Calculated properties

When SrLa(AsO4)2 (I-4) is calculated with hybrid DFT (HSE06), the calculated band gap is 0.0 eV. When the (001) facet of monoclinic K2OsBr6 (potassium hexabromoosmate(IV)) (C2/m) (film thickness 11.9 Å) is calculated with HSE12, the calculated band gap is 1.9 eV.